| formula | space group | functional | result |
|---|---|---|---|
| hexagonal Nb6FeGa2 | No. 189 | r2SCAN meta-GGA | energy above hull (E_hull) 53 meV per atom; cohesive energy per atom 5.64 eV per atom; Fermi-level density of states 0.60 per eV per atom; bare electronic specific heat coefficient γ 12.78 mJ/(mol K²); volumetric mass density 8.33 g cm⁻³ |
| Zr4GaSn | P4/mcc | r2SCAN meta-GGA | energy above hull (E_hull) 46 meV per atom; cohesive energy per atom 5.32 eV per atom; Fermi-level density of states 0.79 per eV per atom; bare electronic specific heat coefficient γ 11.16 mJ/(mol K²); volumetric mass density 7.07 g cm⁻³; formation energy per atom including spin-orbit coupling -0.514 eV per atom |
| trigonal Mg2ZnAs2 | No. 156 | r2SCAN meta-GGA | phonon entropy at 50 K 17.0 J/(mol K); phonon entropy at 100 K 57.0 J/(mol K); phonon entropy at 200 K 123.5 J/(mol K); phonon entropy at 298 K 168.5 J/(mol K); phonon entropy at 600 K 253.0 J/(mol K); phonon entropy at 1000 K 316.0 J/(mol K) |
| orthorhombic CaPbTi2O6 | No. 38 | PET-OMAD-S (machine-learned potential) | lowest q = 0 optical phonon frequency ν_opt (minus sign if imaginary) 68.44 cm-1; average linear thermal expansion coefficient at 300 K 3.343 10⁻⁶/K; Grüneisen constant γ at 300 K 0.189; isobaric heat capacity C_p at T = 300 K 199.3 J/(mol K); absolute entropy at 298.15 K 220.9 J/(mol K) |